First-principles data

- CuCo2(AsO4)2 (No. 2): r²SCAN+U avg. Bader charge (Cu) 1.26 e, avg. Bader charge (Co) 1.46 e, avg. Bader charge (As) 2.82 e, avg. Bader charge (O) -1.23 e
- LaAlSi (No. 187): r²SCAN ΔE_f -0.74 eV atom⁻¹
- RhSi3P3 (P1): r²SCAN E above hull 115 meV atom⁻¹, cohesive energy E_c 4.61 eV atom⁻¹, crystal density 3.99 g cm⁻³
- tungsten oxytetrafluoride (No. 79): r²SCAN+rVV10 incompressibility 24 GPa